Computed values

an optimally tuned hybrid (PBE-based) run on ordered BeSiAs1.5P0.5 (space group #5) finished: optimally tuned short-range exact-exchange fraction = 26.9 %, Wannier spread Ω of the orbital used for tuning = 2.96 Å²